Simulation summary

CdHgSSe (space group R3m, no. 160) | Stillinger-Weber (force field) | volume of the conventional unit cell (hexagonal axes, 12 atoms) 316.4 Å³
K₂Pd₃S₄ (space group Fddd, no. 70) | r²SCAN+rVV10 | unit cell volume (Z = 8) 1634 Å³
Ba₂MnSi₃ (space group Fmmm, no. 69) | r²SCAN+rVV10 | conventional cell volume 1262 Å³ | number of atoms in the cell 48
LaCrCl3F3 (space group Fmm2) | MACE-MPA-0 (machine-learned potential) | volume of the conventional unit cell (32 atoms) 818.3 Å³